Task: estimate the Boltzmann equation in the hybrid HSE06 result for LiYF4 (space group I41/a) (temperature: 100).
Answer: mean phonon thermal conductivity at 100 K from Boltzmann transport with the HSE06 hybrid functional 28.23 W/m-K, phonon thermal conductivity κ$_{ph}$ in the direction where it is lowest, from the Boltzmann equation with HSE06 at 100 K 26.23 W/m-K, anisotropy factor κ$_{lat}$(max)/κ$_{lat}$(min) at T = 100 K from the BTE with the HSE06 hybrid functional 1.23, avg. phonon linewidth/frequency (100 K, BTE, HSE06) 0.40 % and coherence (tunnelling) conductivity normalised to total κ$_{L}$ at 100 K (HSE06 + BTE) 0.41 %